Calculated properties

At the HSE06 level, CrPt4CoP in P4/mmm (remark: another spin order may be lower) shows a magnetic moment of 5.76 μB/formula unit. According to r2SCAN+rVV10, LiNdSe2 in I41/amd (remark: 4f moments left out) has a magnetic moment of 0.00 μB/formula unit.